According to DFT-r2SCAN, ScAlB₂O₆ [R3̄] has a phonon contribution to the entropy (T = 50 K) of 2 J/(mol K), a phonon contribution to the entropy (T = 100 K) of 15 J/(mol K), a phonon contribution to the entropy (T = 200 K) of 62 J/(mol K), a phonon contribution to the entropy (T = 298 K) of 112 J/(mol K), a phonon contribution to the entropy (T = 600 K) of 238 J/(mol K) and a phonon contribution to the entropy (T = 1000 K) of 351 J/(mol K). According to r2SCAN+U, Ni2PdO4 [Cmmm] has a phonon contribution to the entropy (T = 50 K) of 4.9 J/(mol K), a phonon contribution to the entropy (T = 100 K) of 23.8 J/(mol K), a phonon contribution to the entropy (T = 200 K) of 74.9 J/(mol K), a phonon contribution to the entropy (T = 298 K) of 122.5 J/(mol K), a phonon contribution to the entropy (T = 600 K) of 227.5 J/(mol K) and a phonon contribution to the entropy (T = 1000 K) of 312.2 J/(mol K). At the r2SCAN+rVV10 level, SnSeS [P6₃mc] shows a phonon contribution to the entropy (T = 50 K) of 13.2 J/(mol K), a phonon contribution to the entropy (T = 100 K) of 36.0 J/(mol K), a phonon contribution to the entropy (T = 200 K) of 75.3 J/(mol K), a phonon contribution to the entropy (T = 298 K) of 102.3 J/(mol K), a phonon contribution to the entropy (T = 600 K) of 152.7 J/(mol K) and a phonon contribution to the entropy (T = 1000 K) of 190.5 J/(mol K). At the r2SCAN+rVV10 level, vacancy-ordered double perovskite cesium hexabromotellurate(IV) (Cs2TeBr6) [Fm3̄m] shows a phonon contribution to the entropy (T = 50 K) of 115.2 J/(mol K), a phonon contribution to the entropy (T = 100 K) of 234.0 J/(mol K), a phonon contribution to the entropy (T = 200 K) of 377.1 J/(mol K), a phonon contribution to the entropy (T = 298 K) of 463.5 J/(mol K), a phonon contribution to the entropy (T = 600 K) of 619.2 J/(mol K) and a phonon contribution to the entropy (T = 1000 K) of 733.5 J/(mol K). At the DFT-r2SCAN level, BiY₃O₇ [P1̄] shows a phonon contribution to the entropy (T = 50 K) of 14 J/(mol K), a phonon contribution to the entropy (T = 100 K) of 57 J/(mol K), a phonon contribution to the entropy (T = 200 K) of 152 J/(mol K), a phonon contribution to the entropy (T = 298 K) of 232 J/(mol K), a phonon contribution to the entropy (T = 600 K) of 402 J/(mol K) and a phonon contribution to the entropy (T = 1000 K) of 536 J/(mol K). According to r2SCAN+rVV10, Cu₃Se₂O₆F₂ [C2/m] has a phonon contribution to the entropy (T = 50 K) of 43 J/(mol K), a phonon contribution to the entropy (T = 100 K) of 113 J/(mol K), a phonon contribution to the entropy (T = 200 K) of 234 J/(mol K), a phonon contribution to the entropy (T = 298 K) of 328 J/(mol K), a phonon contribution to the entropy (T = 600 K) of 524 J/(mol K) and a phonon contribution to the entropy (T = 1000 K) of 681 J/(mol K). At the DFT-r2SCAN level, BaCuSi2P3 [P21/m] shows a phonon contribution to the entropy (T = 50 K) of 26.6 J/(mol K), a phonon contribution to the entropy (T = 100 K) of 70.7 J/(mol K), a phonon contribution to the entropy (T = 200 K) of 147.0 J/(mol K), a phonon contribution to the entropy (T = 298 K) of 203.7 J/(mol K), a phonon contribution to the entropy (T = 600 K) of 316.4 J/(mol K) and a phonon contribution to the entropy (T = 1000 K) of 403.9 J/(mol K). At the r2SCAN+U level, Ni₂VO₇P [Cm] shows a phonon contribution to the entropy (T = 50 K) of 10 J/(mol K), a phonon contribution to the entropy (T = 100 K) of 44 J/(mol K), a phonon contribution to the entropy (T = 200 K) of 122 J/(mol K), a phonon contribution to the entropy (T = 298 K) of 190 J/(mol K), a phonon contribution to the entropy (T = 600 K) of 344 J/(mol K) and a phonon contribution to the entropy (T = 1000 K) of 473 J/(mol K). At the DFT-r2SCAN level, CsGa₃Se₂O₆F₆ [P6₃mc] shows a phonon contribution to the entropy (T = 50 K) of 45 J/(mol K), a phonon contribution to the entropy (T = 100 K) of 128 J/(mol K), a phonon contribution to the entropy (T = 200 K) of 286 J/(mol K), a phonon contribution to the entropy (T = 298 K) of 416 J/(mol K), a phonon contribution to the entropy (T = 600 K) of 689 J/(mol K) and a phonon contribution to the entropy (T = 1000 K) of 909 J/(mol K). At the r2SCAN+rVV10 level, TeSe₂ [P2₁] shows a phonon contribution to the entropy (T = 50 K) of 27.0 J/(mol K), a phonon contribution to the entropy (T = 100 K) of 60.3 J/(mol K), a phonon contribution to the entropy (T = 200 K) of 105.3 J/(mol K), a phonon contribution to the entropy (T = 298 K) of 133.5 J/(mol K), a phonon contribution to the entropy (T = 600 K) of 185.1 J/(mol K) and a phonon contribution to the entropy (T = 1000 K) of 223.2 J/(mol K). When GeS2 (phase not stated) is measured, the standard entropy is 87.446 J/(mol K) (298.15 K). At the r2SCAN+rVV10 level, delta-germanium disulphide (GeS2) shows a phonon contribution to the entropy (T = 50 K) of 10.2 J/(mol K), a phonon contribution to the entropy (T = 100 K) of 28.8 J/(mol K), a phonon contribution to the entropy (T = 200 K) of 61.2 J/(mol K), a phonon contribution to the entropy (T = 298 K) of 85.8 J/(mol K), a phonon contribution to the entropy (T = 600 K) of 134.4 J/(mol K) and a phonon contribution to the entropy (T = 1000 K) of 171.9 J/(mol K). According to DFT-r2SCAN, PdGeS [Pca2₁] has a phonon contribution to the entropy (T = 50 K) of 5.1 J/(mol K), a phonon contribution to the entropy (T = 100 K) of 22.2 J/(mol K), a phonon contribution to the entropy (T = 200 K) of 57.0 J/(mol K), a phonon contribution to the entropy (T = 298 K) of 82.8 J/(mol K), a phonon contribution to the entropy (T = 600 K) of 132.3 J/(mol K) and a phonon contribution to the entropy (T = 1000 K) of 170.1 J/(mol K).